Calculated properties

trigonal Cs3LiMg2Br8 [P-3m1, No. 164]; DFT-HSE06; calculated band gap Eg: 5.5 eV
monoclinic Ca3Ce2ZrP6 [C2/m, No. 12]; DFT-r2SCAN; calculated band gap Eg: 0.6 eV
Li3Ti3VO8 [C2/m]; r2SCAN+U; calculated band gap Eg: 0.6 eV
Pt2Al, slab model of the (100) surface, about 11 Å thick, with Ir for the outermost Pt; HISS; calculated band gap Eg: 0.0 eV
ScV2Ga4 [I4/mmm]; DFT-r2SCAN; calculated band gap Eg: 0.0 eV
orthorhombic RuIr5 [Cmmm, No. 65]; DFT-HSE06; calculated band gap Eg: 0.0 eV
triclinic NaCeCl4 [P-1, No. 2]; DFT-HSE06; calculated band gap Eg: 4.6 eV
hexagonal Nb4ZnGaC2 [P-6m2, No. 187]; DFT-HSE06; calculated band gap Eg: 0.0 eV